{"compound": "WNi3", "space_group": "P63/mmc", "system": "(11-20)-plane biaxial strain: +2.4%", "method": "PET-OMat-S (machine-learned potential)", "E_strain [meV per atom]": 15.98, "half-trace of the in-plane stress tensor (compression negative) [GPa]": 8.879}
{"compound": "Ti3Sn", "space_group": "Pm-3n", "method": "r2SCAN", "atomic volume [Å³ per atom]": 17.9}
{"compound": "3R-WS2", "space_group": "R3m", "system": "Nb on W's site, in the growth that favours it most", "method": "r2SCAN+rVV10 with HSE06 band edges", "formation energy ΔEf with the Fermi level at the center of the bandgap [eV]": -0.59}
{"compound": "YAl3N4", "space_group": "R3m", "method": "HSE06", "theoretical band gap [eV]": 3.75}
{"compound": "LaPtCu4", "space_group": "P-6m2", "method": "r2SCAN", "5d-projected local density of states at the Fermi level per eV per lanthanum atom": 0.74, "4f-projected local density of states at the Fermi level per eV per lanthanum atom": 0.051, "5d-projected local density of states at the Fermi level per eV per platinum atom": 0.21, "3d-projected local density of states at the Fermi level per eV per copper atom": 0.12}
{"compound": "RbCuMgSe2", "space_group": "Cmme", "method": "r2SCAN+rVV10", "absolute value of eQV_zz/h at the copper nucleus [MHz]": 52.0, "maximum copper nuclear quadrupole resonance (NQR) frequency [MHz]": 26.6, "zz component of the Mg electric-field-gradient tensor in its principal axis system [×10²¹ V/m²]": 0.75, "EFG asymmetry parameter η at the Mg site": 0.07, "absolute value of eQV_zz/h at the magnesium nucleus [MHz]": 3.63, "maximum magnesium nuclear quadrupole resonance (NQR) frequency [MHz]": 1.09}
{"compound": "NaPuO4", "space_group": "P21/c", "method": "r2SCAN", "E(VB) − E(VB−1) in the spin channel of the valence-band maximum [eV]": 0.01}
{"compound": "LaPd6Sn4", "space_group": "P-6m2", "method": "r2SCAN", "ε2^inter(0.5 eV)": 97, "ε2^inter(0.75 eV)": 53, "ε2^inter(1 eV)": 34, "ε2^inter(1.25 eV)": 25, "ε2^inter(1.5 eV)": 17, "ε2^inter(2 eV)": 17}
{"compound": "B3Al2P4As", "space_group": "R3m", "method": "PET-MAD-S 1.6 (machine-learned potential)", "shear modulus (VRH average) [GPa]": 72.97, "VRH Young's modulus [GPa]": 178.7, "elastic stiffness coefficient c11 [GPa]": 193.0, "elastic stiffness coefficient c12 [GPa]": 30.06, "elastic stiffness coefficient c13 [GPa]": 68.30, "elastic stiffness coefficient c33 [GPa]": 286.8}
{"compound": "Pt2Ge2TeS", "space_group": "P21", "system": "pressure: 5 GPa", "method": "PET-OMAD-S (machine-learned potential)", "lowest optical phonon frequency at Γ (imaginary shown as negative) [cm⁻¹]": 85.36}
{"compound": "Al5C3N", "space_group": "P63mc", "system": "Al vacancy, site 2b at 1/3 2/3 0.89", "method": "r2SCAN with HSE06 band edges", "remark": "further charges may be stable", "number of unpaired spins in charge state -2": 1, "number of unpaired spins in charge state -3": 0.00}
{"compound": "Pmc21 AlGaN2(010) [wurtzite (10-10)] on I41/amd YPO4(110)", "method": "r2SCAN+rVV10 with HSE06 band edges", "VBM of AlGaN2 relative to YPO4 [eV]": 2.24, "CBM of AlGaN2 relative to YPO4 [eV]": -1.24}